DFT results

Q: What does r²SCAN+rVV10 give for BaSr2MnSe4 in Cmcm?
A: The B/G is 2.05, the longitudinal sound velocity is 3.87 km/s, the v_t is 2.11 km/s, the Debye-averaged speed of sound is 2.35 km/s, the Debye temperature θ_D is 225 K and the minimum lattice thermal conductivity is 0.47 W/mK.

Q: What does DFT-r2SCAN give for AuNbS2 in P63/mmc?
A: The B/G is 2.32, the longitudinal sound velocity is 4.82 km/s, the v_t is 2.52 km/s, the Debye-averaged speed of sound is 2.82 km/s, the Debye temperature θ_D is 315 K and the minimum lattice thermal conductivity is 0.78 W/mK.

Task: estimate the DFT-r2SCAN result for HfZn3 in Cmcm (remark: metallic, and in good metals electrons carry most of the heat).
Answer: B/G 2.78, longitudinal sound velocity 4.14 km/s, v_t 2.04 km/s, Debye-averaged speed of sound 2.29 km/s, Debye temperature θ_D 273 K and minimum lattice thermal conductivity 0.73 W/mK

Task: estimate the DFT-r2SCAN result for La2CoAl4Ge2 in I4/mmm (remark: metallic, and in good metals electrons carry most of the heat).
Answer: B/G 1.41, longitudinal sound velocity 5.47 km/s, v_t 3.30 km/s, Debye-averaged speed of sound 3.65 km/s, Debye temperature θ_D 400 K and minimum lattice thermal conductivity 0.91 W/mK

Q: What does DFT-r2SCAN give for NbCoIrZn in F-43m (remark: metallic, and in good metals electrons carry most of the heat)?
A: The B/G is 2.86, the longitudinal sound velocity is 5.16 km/s, the v_t is 2.52 km/s, the Debye-averaged speed of sound is 2.83 km/s, the Debye temperature θ_D is 348 K and the minimum lattice thermal conductivity is 0.97 W/mK.

Task: estimate the DFT-r2SCAN result for Sr2RuInN in P4/mmm (remark: metallic, and in good metals electrons carry most of the heat).
Answer: B/G 1.89, longitudinal sound velocity 4.47 km/s, v_t 2.49 km/s, Debye-averaged speed of sound 2.77 km/s, Debye temperature θ_D 290 K and minimum lattice thermal conductivity 0.65 W/mK

Task: estimate the DFT-r2SCAN result for Fe4Ni2GeSi in P-4m2 (remark: metallic, and in good metals electrons carry most of the heat).
Answer: B/G 2.34, longitudinal sound velocity 6.24 km/s, v_t 3.26 km/s, Debye-averaged speed of sound 3.64 km/s, Debye temperature θ_D 481 K and minimum lattice thermal conductivity 1.4 W/mK

Q: What does r²SCAN+U give for LuCoO3 perovskite in Pnma?
A: The B/G is 1.97, the longitudinal sound velocity is 6.40 km/s, the v_t is 3.52 km/s, the Debye-averaged speed of sound is 3.92 km/s, the Debye temperature θ_D is 543 K and the minimum lattice thermal conductivity is 1.6 W/mK.

Q: What does DFT-r2SCAN give for ZnBeSe2 in Pmn21?
A: The B/G is 1.75, the longitudinal sound velocity is 5.08 km/s, the v_t is 2.89 km/s, the Debye-averaged speed of sound is 3.22 km/s, the Debye temperature θ_D is 354 K and the minimum lattice thermal conductivity is 0.83 W/mK.

Q: What does DFT-r2SCAN give for Mg2CoIn in Cmcm (remark: metallic, and in good metals electrons carry most of the heat)?
A: The B/G is 1.68, the longitudinal sound velocity is 4.56 km/s, the v_t is 2.63 km/s, the Debye-averaged speed of sound is 2.92 km/s, the Debye temperature θ_D is 325 K and the minimum lattice thermal conductivity is 0.76 W/mK.

Task: estimate the r²SCAN+rVV10 result for cubic inverse perovskite Sr3GeO.
Answer: B/G 1.23, longitudinal sound velocity 4.90 km/s, v_t 3.06 km/s, Debye-averaged speed of sound 3.37 km/s, Debye temperature θ_D 342 K and minimum lattice thermal conductivity 0.71 W/mK

Task: estimate the DFT-r2SCAN result for PdBe12 in I4/mmm (remark: metallic, and in good metals electrons carry most of the heat).
Answer: B/G 1.66, longitudinal sound velocity 8.49 km/s, v_t 4.91 km/s, Debye-averaged speed of sound 5.45 km/s, Debye temperature θ_D 796 K and minimum lattice thermal conductivity 2.5 W/mK

Q: What does DFT-r2SCAN give for Hf3Pd4Sb4 in I-42m?
A: The B/G is 2.48, the longitudinal sound velocity is 4.28 km/s, the v_t is 2.19 km/s, the Debye-averaged speed of sound is 2.46 km/s, the Debye temperature θ_D is 258 K and the minimum lattice thermal conductivity is 0.60 W/mK.

Task: estimate the r²SCAN+rVV10 result for C7H14AgF3O3S4Si in P21.
Answer: B/G 1.84, longitudinal sound velocity 3.05 km/s, v_t 1.71 km/s, Debye-averaged speed of sound 1.91 km/s, Debye temperature θ_D 254 K and minimum lattice thermal conductivity 0.72 W/mK

Q: What does DFT-r2SCAN give for Tm3Pt2Ga9 in Immm (remark: metallic, and in good metals electrons carry most of the heat)?
A: The B/G is 1.74, the longitudinal sound velocity is 4.22 km/s, the v_t is 2.40 km/s, the Debye-averaged speed of sound is 2.67 km/s, the Debye temperature θ_D is 304 K and the minimum lattice thermal conductivity is 0.74 W/mK.

Task: estimate the DFT-r2SCAN result for BaMoON2 in C2221.
Answer: B/G 1.80, longitudinal sound velocity 5.61 km/s, v_t 3.17 km/s, Debye-averaged speed of sound 3.53 km/s, Debye temperature θ_D 432 K and minimum lattice thermal conductivity 1.1 W/mK

Task: estimate the r²SCAN+rVV10 result for ordered LaSb0.5As0.5 in R-3m (remark: metallic, and in good metals electrons carry most of the heat).
Answer: B/G 1.67, longitudinal sound velocity 4.32 km/s, v_t 2.49 km/s, Debye-averaged speed of sound 2.76 km/s, Debye temperature θ_D 259 K and minimum lattice thermal conductivity 0.51 W/mK

Q: What does DFT-r2SCAN give for Sc4Mg3 in I4/mmm (remark: metallic, and in good metals electrons carry most of the heat)?
A: The B/G is 1.52, the longitudinal sound velocity is 6.11 km/s, the v_t is 3.62 km/s, the Debye-averaged speed of sound is 4.01 km/s, the Debye temperature θ_D is 414 K and the minimum lattice thermal conductivity is 0.90 W/mK.

Task: estimate the DFT-r2SCAN result for AcAgOS in P4/nmm.
Answer: B/G 2.05, longitudinal sound velocity 3.94 km/s, v_t 2.14 km/s, Debye-averaged speed of sound 2.39 km/s, Debye temperature θ_D 262 K and minimum lattice thermal conductivity 0.62 W/mK

Task: estimate the DFT-r2SCAN result for Ba2Y(BO3)2Cl in P21/m.
Answer: B/G 2.35, longitudinal sound velocity 5.16 km/s, v_t 2.69 km/s, Debye-averaged speed of sound 3.01 km/s, Debye temperature θ_D 355 K and minimum lattice thermal conductivity 0.92 W/mK

Q: What does DFT-r2SCAN give for CaAsP in C2?
A: The B/G is 1.34, the longitudinal sound velocity is 5.04 km/s, the v_t is 3.08 km/s, the Debye-averaged speed of sound is 3.40 km/s, the Debye temperature θ_D is 356 K and the minimum lattice thermal conductivity is 0.77 W/mK.

Q: What does DFT-r2SCAN give for Mg3W2Al18 in Fd-3m (remark: metallic, and in good metals electrons carry most of the heat)?
A: The B/G is 1.49, the longitudinal sound velocity is 6.92 km/s, the v_t is 4.12 km/s, the Debye-averaged speed of sound is 4.56 km/s, the Debye temperature θ_D is 530 K and the minimum lattice thermal conductivity is 1.3 W/mK.

Task: estimate the DFT-r2SCAN result for Sc4HfIn5 in P4/mmm (remark: metallic, and in good metals electrons carry most of the heat).
Answer: B/G 1.66, longitudinal sound velocity 4.49 km/s, v_t 2.59 km/s, Debye-averaged speed of sound 2.88 km/s, Debye temperature θ_D 306 K and minimum lattice thermal conductivity 0.69 W/mK

Q: What does r²SCAN+rVV10 give for MnRhTe4 in P2/m (remark: metallic, and in good metals electrons carry most of the heat)?
A: The B/G is 2.39, the longitudinal sound velocity is 3.09 km/s, the v_t is 1.60 km/s, the Debye-averaged speed of sound is 1.79 km/s, the Debye temperature θ_D is 182 K and the minimum lattice thermal conductivity is 0.41 W/mK.

Task: estimate the DFT-r2SCAN result for Ta6Fe7 in R-3m (remark: metallic, and in good metals electrons carry most of the heat).
Answer: B/G 1.88, longitudinal sound velocity 4.99 km/s, v_t 2.79 km/s, Debye-averaged speed of sound 3.10 km/s, Debye temperature θ_D 381 K and minimum lattice thermal conductivity 1.0 W/mK

Q: What does DFT-r2SCAN give for Ba2Sr3Si4 in P21/c (remark: metallic, and in good metals electrons carry most of the heat)?
A: The B/G is 1.57, the longitudinal sound velocity is 4.15 km/s, the v_t is 2.44 km/s, the Debye-averaged speed of sound is 2.70 km/s, the Debye temperature θ_D is 252 K and the minimum lattice thermal conductivity is 0.49 W/mK.

Task: estimate the r²SCAN+rVV10 result for Cu3NbTe3S in R3m.
Answer: B/G 1.54, longitudinal sound velocity 3.58 km/s, v_t 2.11 km/s, Debye-averaged speed of sound 2.34 km/s, Debye temperature θ_D 240 K and minimum lattice thermal conductivity 0.52 W/mK

Task: estimate the DFT-r2SCAN result for Sr2Zn15Ga2 in R-3m (remark: metallic, and in good metals electrons carry most of the heat).
Answer: B/G 1.38, longitudinal sound velocity 4.60 km/s, v_t 2.79 km/s, Debye-averaged speed of sound 3.09 km/s, Debye temperature θ_D 360 K and minimum lattice thermal conductivity 0.87 W/mK

Task: estimate the DFT-r2SCAN result for ZrPt2Zn in Pmmn (remark: metallic, and in good metals electrons carry most of the heat).
Answer: B/G 3.35, longitudinal sound velocity 4.36 km/s, v_t 2.01 km/s, Debye-averaged speed of sound 2.27 km/s, Debye temperature θ_D 267 K and minimum lattice thermal conductivity 0.73 W/mK

Task: estimate the DFT-r2SCAN result for Sc6C2Se3S in C2/m (remark: metallic, and in good metals electrons carry most of the heat).
Answer: B/G 1.39, longitudinal sound velocity 6.93 km/s, v_t 4.20 km/s, Debye-averaged speed of sound 4.64 km/s, Debye temperature θ_D 535 K and minimum lattice thermal conductivity 1.3 W/mK

Q: What does DFT-r2SCAN give for CrFeNi2 in P4/mmm (remark: metallic, and in good metals electrons carry most of the heat)?
A: The B/G is 1.86, the longitudinal sound velocity is 6.07 km/s, the v_t is 3.39 km/s, the Debye-averaged speed of sound is 3.78 km/s, the Debye temperature θ_D is 500 K and the minimum lattice thermal conductivity is 1.4 W/mK.

Q: What does DFT-r2SCAN give for Sc2Co2Al in Immm (remark: metallic, and in good metals electrons carry most of the heat)?
A: The B/G is 2.39, the longitudinal sound velocity is 5.98 km/s, the v_t is 3.10 km/s, the Debye-averaged speed of sound is 3.47 km/s, the Debye temperature θ_D is 411 K and the minimum lattice thermal conductivity is 1.1 W/mK.